First-principles data

Ga2Al2P3Sb (P3m1, No. 156) by DFT-r2SCAN → unit-cell volume 178.9 Å³, number of atoms in the cell 8
AlBiO4 (I-4, No. 82) by DFT-PBEsol → unit-cell volume 234.0 Å³, number of formula units Z 2
Ga4B2As3Sb3 (P3m1) by PBEsol+D3(BJ) → cell volume V 261.8 Å³, number of atoms in the cell 12
rock-salt TaC (Fm-3m) by DFT-PBEsol → cell volume V (Z = 4) 87.52 Å³